Computed values

Fe2TiO5 in Cmcm by a learned potential, harmonic, at constant volume, without any electrons' part, on a structure that the potential relaxed and DFT didn't => harmonic heat capacity at 298 K by a learned potential 149.6 J/(mol K); vs expt.: heat capacity = 164.3 J/(mol K) (pseudobrookite, 298 K)
TaMoAsP in Imm2, -0.75% uniaxial strain along [100] by PBEsol+DMFT => electronic heat capacity coefficient γ 3.660 mJ/(mol K²)
Hf2NiSi2 in #71, using the Hf2PdSi2 cell parameters by PBEsol+DMFT => electronic heat capacity coefficient γ 9.590 mJ/(mol K²)
W2Ir3Ga in #123 by r2SCAN meta-GGA => energy above hull 12 meV/atom, cohesive energy 7.05 eV/atom, states at Fermi level 0.31 per eV per atom, unenhanced Sommerfeld coefficient 4.32 mJ/(mol K²), density 19.33 g/cm³, formation energy with spin-orbit coupling -0.339 eV/atom
Mg2Ir3PdSn4 in #115 by r2SCAN meta-GGA => energy above hull 235 meV/atom, cohesive energy 4.39 eV/atom, states at Fermi level 0.39 per eV per atom, unenhanced Sommerfeld coefficient 9.2 mJ/(mol K²), density 9.80 g/cm³, formation energy with spin-orbit coupling -0.176 eV/atom
Hf3Ti3CoSeS in P-6, +1.6% biaxial strain in the (0001) plane by PBEsol+DMFT => electronic heat capacity coefficient γ 16.011 mJ/(mol K²)
TiCo4Cu3 in #139, at p = 9 GPa by PBEsol+DMFT => electronic heat capacity coefficient γ 85.60 mJ/(mol K²)
SrAg3Au in I4mm by r2SCAN meta-GGA => energy above hull 60 meV/atom, cohesive energy 3.05 eV/atom, states at Fermi level 0.41 per eV per atom, unenhanced Sommerfeld coefficient 4.80 mJ/(mol K²), density 8.83 g/cm³, formation energy with spin-orbit coupling -0.286 eV/atom